Simulation summary

* VPdPt2 intermetallic in I4/mmm: r²SCAN interband ε2 (3 eV) 21, interband ε2 (5 eV) 5.6
* Hf1 N1 Te1 in Pmmn: r2SCAN+rVV10 interband ε2 (3 eV) 1.0, interband ε2 (5 eV) 7.0
* Bi2 C1 Hf2 in R-3m: r2SCAN+rVV10 interband ε2 (0.5 eV) 22, interband ε2 (0.75 eV) 17, interband ε2 (1 eV) 18, interband ε2 (1.25 eV) 14, interband ε2 (1.5 eV) 16, interband ε2 (2 eV) 20
* Au3InGa2 intermetallic in P21/m: r²SCAN interband ε2 (0.5 eV) 124, interband ε2 (0.75 eV) 69, interband ε2 (1 eV) 45, interband ε2 (1.25 eV) 31, interband ε2 (1.5 eV) 24, interband ε2 (2 eV) 20
* Sc2Mg8Ag intermetallic in P4/mmm: r²SCAN interband ε2 (0.5 eV) 87, interband ε2 (0.75 eV) 53, interband ε2 (1 eV) 34, interband ε2 (1.25 eV) 28, interband ε2 (1.5 eV) 21, interband ε2 (2 eV) 16
* NiAs-type AlAs in P63/mmc: r²SCAN interband ε2 (0.5 eV) 3.6, interband ε2 (0.75 eV) 2.2, interband ε2 (1 eV) 1.4, interband ε2 (1.25 eV) 1.8, interband ε2 (1.5 eV) 5.7, interband ε2 (2 eV) 26
* Sc3TiGa12 in P4/mmm: r²SCAN interband ε2 (0.5 eV) 68, interband ε2 (0.75 eV) 31, interband ε2 (1 eV) 24, interband ε2 (1.25 eV) 23, interband ε2 (1.5 eV) 32, interband ε2 (2 eV) 36
* CaScZn2 intermetallic in P4/mmm: r²SCAN interband ε2 (3 eV) 11, interband ε2 (5 eV) 4.6
* ThRe4Si2 in Pnnm: r²SCAN interband ε2 (3 eV) 27, interband ε2 (5 eV) 13
* indium tin selenide (In2SnSe) in I-42d: r2SCAN+rVV10 interband ε2 (0.5 eV) 2.7, interband ε2 (0.75 eV) 2.8, interband ε2 (1 eV) 3.2, interband ε2 (1.25 eV) 6.0, interband ε2 (1.5 eV) 13, interband ε2 (2 eV) 13
* terbium aluminum germanide (Tb2Al3Ge4) in Cmce: r²SCAN interband ε2 (3 eV) 23, interband ε2 (5 eV) 8.2
* Y3Ru4Ga4 intermetallic in I-43m: r²SCAN interband ε2 (0.5 eV) 71, interband ε2 (0.75 eV) 54, interband ε2 (1 eV) 48, interband ε2 (1.25 eV) 35, interband ε2 (1.5 eV) 21, interband ε2 (2 eV) 14
* Ta3Sn intermetallic in P4/mmm: r²SCAN interband ε2 (0.5 eV) 28, interband ε2 (0.75 eV) 35, interband ε2 (1 eV) 42, interband ε2 (1.25 eV) 34, interband ε2 (1.5 eV) 30, interband ε2 (2 eV) 23
* yttrium hafnium rhodium silicide (Y3Hf3Rh9Si2) in P-62m: r²SCAN interband ε2 (0.5 eV) 66, interband ε2 (0.75 eV) 42, interband ε2 (1 eV) 32, interband ε2 (1.25 eV) 28, interband ε2 (1.5 eV) 27, interband ε2 (2 eV) 15
* W2Pd3Pt intermetallic in Pmm2: r²SCAN interband ε2 (3 eV) 27, interband ε2 (5 eV) 9.3
* titanium molybdenum nitride (Ti7MoN8) in Fm-3m: r²SCAN interband ε2 (0.5 eV) 180, interband ε2 (0.75 eV) 68, interband ε2 (1 eV) 26, interband ε2 (1.25 eV) 17, interband ε2 (1.5 eV) 10, interband ε2 (2 eV) 4.4
* YCo2Ga5 intermetallic in Immm: r²SCAN interband ε2 (0.5 eV) 51, interband ε2 (0.75 eV) 44, interband ε2 (1 eV) 31, interband ε2 (1.25 eV) 24, interband ε2 (1.5 eV) 19, interband ε2 (2 eV) 17
* IrCu5Ga2 in Pbam: r²SCAN interband ε2 (3 eV) 13, interband ε2 (5 eV) 8.5
* Sr2MgIn2 intermetallic in C2/m: r²SCAN interband ε2 (0.5 eV) 44, interband ε2 (0.75 eV) 23, interband ε2 (1 eV) 20, interband ε2 (1.25 eV) 23, interband ε2 (1.5 eV) 23, interband ε2 (2 eV) 15
* Y5Cu4Ag intermetallic in P4/mmm: r²SCAN interband ε2 (3 eV) 6.1, interband ε2 (5 eV) 7.9
* YCuAuGe2 in I-4m2: r²SCAN interband ε2 (0.5 eV) 3.2, interband ε2 (0.75 eV) 42, interband ε2 (1 eV) 46, interband ε2 (1.25 eV) 33, interband ε2 (1.5 eV) 25, interband ε2 (2 eV) 14
* BaPt2Zn3 intermetallic in C2/m: r²SCAN interband ε2 (3 eV) 11, interband ε2 (5 eV) 4.6
* Zr2Rh12Si7 in P-3: r²SCAN interband ε2 (0.5 eV) 66, interband ε2 (0.75 eV) 63, interband ε2 (1 eV) 49, interband ε2 (1.25 eV) 38, interband ε2 (1.5 eV) 34, interband ε2 (2 eV) 25
* CaAg4Al8Si in P4mm: r²SCAN interband ε2 (0.5 eV) 93, interband ε2 (0.75 eV) 56, interband ε2 (1 eV) 33, interband ε2 (1.25 eV) 17, interband ε2 (1.5 eV) 12, interband ε2 (2 eV) 15
* La2PdCu3 in Pmm2: r²SCAN interband ε2 (0.5 eV) 49, interband ε2 (0.75 eV) 46, interband ε2 (1 eV) 41, interband ε2 (1.25 eV) 32, interband ε2 (1.5 eV) 19, interband ε2 (2 eV) 8.4
* ScCu5Ga2 intermetallic in P4/mmm: r²SCAN interband ε2 (0.5 eV) 43, interband ε2 (0.75 eV) 44, interband ε2 (1 eV) 41, interband ε2 (1.25 eV) 37, interband ε2 (1.5 eV) 30, interband ε2 (2 eV) 12
* La5Ni2Al3 intermetallic in Cmcm: r²SCAN interband ε2 (0.5 eV) 81, interband ε2 (0.75 eV) 49, interband ε2 (1 eV) 40, interband ε2 (1.25 eV) 32, interband ε2 (1.5 eV) 27, interband ε2 (2 eV) 22
* calcium yttrium hafnium arsenide (CaY2HfAs4) in P2/m: r²SCAN interband ε2 (3 eV) 9.4, interband ε2 (5 eV) 8.6
* PtCuGa2 in P-1: r²SCAN interband ε2 (0.5 eV) 82, interband ε2 (0.75 eV) 58, interband ε2 (1 eV) 41, interband ε2 (1.25 eV) 32, interband ε2 (1.5 eV) 24, interband ε2 (2 eV) 17
* lanthanum platinum selenide (La6PtSe5) in C2/m: r2SCAN+rVV10 interband ε2 (3 eV) 3.5, interband ε2 (5 eV) 8.8
* calcium nickel copper germanide (Ca2Ni3CuGe4) in P-4m2: r²SCAN interband ε2 (0.5 eV) 86, interband ε2 (0.75 eV) 45, interband ε2 (1 eV) 30, interband ε2 (1.25 eV) 21, interband ε2 (1.5 eV) 17, interband ε2 (2 eV) 10
* plutonium zirconium boride (PuZrB4) in P6/mmm: r²SCAN interband ε2 (3 eV) 14, interband ε2 (5 eV) 10